Computed values

MgCdGe2P4 [I-4] (at the lattice parameters of MgCdSi2P4) was studied in HSE06 hybrid DFT, where its calculated minimum direct energy gap equals 1.962 eV.
Within HSEsol, MgHgSeTe [Pmm2] (at the lattice parameters of CdHgSeTe) is found to have a calculated minimum direct energy gap of 1.055 eV.
Within HISS, ZnGePAs [R3m] (under an applied pressure of 4 GPa) (remark: doubtful) is found to have a calculated minimum direct energy gap of 0.328 eV.
Within MN12-SX, AgBiOSe [P4/nmm] (+3% biaxial strain parallel to (110)) is found to have a calculated minimum direct energy gap of 1.170 eV.